Computed values

When As₂PSY₄ (space group P2/m, no. 10) is calculated with DFT (r2SCAN), the plasma frequency is 3.98 eV, the rms Fermi velocity is 8.31 ×10⁵ m/s, the resistivity times mean free path is 25.9 ×10⁻¹⁶ Ω m², the lowest plasma frequency is 3.96 eV, the highest plasma frequency is 4.01 eV and the resistivity times mean free path along best axis is 25.6 ×10⁻¹⁶ Ω m².

When HfIrMgZn (space group F4̄3m, no. 216) is calculated with DFT (r2SCAN), the plasma frequency is 4.85 eV, the rms Fermi velocity is 5.40 ×10⁵ m/s and the resistivity times mean free path is 11.4 ×10⁻¹⁶ Ω m².

When Ag₄Ga₂Sr₃ (space group C2/m, no. 12) is calculated with DFT (r2SCAN), the plasma frequency is 3.08 eV, the rms Fermi velocity is 4.08 ×10⁵ m/s, the resistivity times mean free path is 23.8 ×10⁻¹⁶ Ω m², the lowest plasma frequency is 2.32 eV, the highest plasma frequency is 3.76 eV and the resistivity times mean free path along best axis is 16.9 ×10⁻¹⁶ Ω m².

We ran DFT (r2SCAN) on AlLaPt₂Si (space group P4/nmm, no. 129) and found that its plasma frequency is 4.62 eV, its rms Fermi velocity is 5.08 ×10⁵ m/s, its resistivity times mean free path is 12.6 ×10⁻¹⁶ Ω m², its lowest plasma frequency is 3.19 eV, its highest plasma frequency is 5.18 eV and its resistivity times mean free path along best axis is 10.1 ×10⁻¹⁶ Ω m².